First-principles data

Calculations on a (100)-oriented film of WIr3 (about 9 Å thick ({0001} on the underlying hexagonal axes), with Ni for the outermost Ir) with DFT (PBEsol) yield an electron work function of 5.0 eV.